NaLaMgH₆ [P3] / DFT-r2SCAN / H₂ removal energy averaged over the entire H₂ content 1.33 eV per molecule / theoretical gravimetric H₂ release capacity 3.15 %